We ran r²SCAN on KGaH3BP2O10 (space group C2/c) and found that its volume of the unit cell is 737.3 Å³, its number of atoms in the cell is 72 and its volume per atom is 10.24 Å³. When ZnHfSiO4F2 (space group Pna21) is calculated with r²SCAN, the volume of the conventional unit cell (36 atoms) is 426.2 Å³ and the volume per atom is 11.84 Å³. When NiAs-type PtBi (space group P63/mmc) is calculated with r²SCAN-L, the conventional cell volume (Z = 2) is 94.32 Å³ and the volume per atom is 23.58 Å³. We ran PBE+U on AgCrSe2 (space group R3m) and found that its cell volume V (hexagonal axes, Z = 3) is 265.0 Å³. When PtGe (space group P4/nmm) is calculated with GGA-PBEsol, the unit cell volume (4 atoms) is 62.91 Å³. When Sn2SiC (space group P-6m2) is calculated with rev-vdW-DF2, the volume of the unit cell (Z = 1) is 101.0 Å³. When VO2 (space group Cmcm) is calculated with r²SCAN, the volume of the conventional unit cell is 281.9 Å³ and the number of atoms in the cell is 24. When ThS (space group Fm-3m) is calculated with PET-MAD (a learned potential that was trained on r²SCAN), at its own relaxed structure and not DFT's, the conventional cell volume is 191.1 Å³ and the number of atoms in the cell is 8. When MoIrNi (space group P21/m) is calculated with TM, the volume of the unit cell is 79.86 Å³ and the number of formula units Z is 2. We ran GFN1-xTB (tight binding) on Bi2Te3 (space group R-3m) and found that its unit cell volume (hexagonal axes, 15 atoms) is 454.3 Å³. We ran r²SCAN+rVV10 on SiS2 (space group P21/c) and found that its unit-cell volume (12 atoms) is 274.5 Å³ and its volume per atom is 22.87 Å³. When Al4NSb3 (space group I-42m) is calculated with MACE-MPA-0 (machine-learned potential), the unit cell volume is 374.2 Å³ and the number of atoms in the cell is 16. When ScInTe2 (space group R3m) is calculated with GGA-PBEsol, the unit cell volume (hexagonal axes, 12 atoms) is 350.7 Å³. We ran r²SCAN on CdNbO3F (space group P21/m) and found that its unit cell volume (Z = 2) is 165.5 Å³. When Zn2SeTe (space group P3m1) is calculated with GGA-PBEsol, the volume of the unit cell (8 atoms) is 200.8 Å³. We ran revPBE on Ru3Sn7 (space group Im-3m) and found that its cell volume V is 863.2 Å³, its number of atoms in the cell is 40 and its volume per atom is 21.58 Å³.